First-principles data

According to r²SCAN+rVV10, Br₆Cs₂Rb₃Tl in C2/m, no. 12 has an electron effective mass along b of 0.41 mₑ, an electron effective mass m_e* along the c direction of 0.76 mₑ and an electron effective mass perpendicular to the bc plane of 4.4 mₑ.